Calculated properties

formula; space group; theory; average interband dielectric loss factor ε″ over the 800–2500 nm band
tetragonal CaCu2Sb2 (calcium copper antimonide); I4/mmm, tetragonal; r2SCAN; 20
orthorhombic Li4Sm3Ge4 (lithium samarium germanide); Immm, orthorhombic; r2SCAN; 16
orthorhombic Sc7Ir2S2 (scandium iridium sulfide); Imm2, orthorhombic; r2SCAN; 34
ScHf5; Cm; r2SCAN; 34
TaRu3Ga2; P4/mmm; r2SCAN; 11
Sb3Se4; C2/m; r²SCAN+rVV10; 18
La2Zn3Al6; P-62m; r2SCAN; 24
orthorhombic Ba3In4Bi4 intermetallic; Immm, orthorhombic; r²SCAN+rVV10; 27
tetragonal RhPdPt6 intermetallic; P4/mmm, tetragonal; r2SCAN; 72
hexagonal Zr4InAlN2 (zirconium indium aluminum nitride); P-6m2, hexagonal; r2SCAN; 25
monoclinic Sr2HfZrAs4 (strontium hafnium zirconium arsenide); P2/m, monoclinic; r2SCAN; 10
tetragonal Pd5AlSn intermetallic; P4/mmm, tetragonal; r2SCAN; 28
Ho2ReB6; Pbam; r2SCAN; 18
rhombohedral Ba2PdPtGa6 intermetallic; R-3m, rhombohedral; r2SCAN; 36
Cu3Au8; C2/m; r2SCAN; 15
tetragonal TiNiZn2 intermetallic; I4/mmm, tetragonal; r2SCAN; 34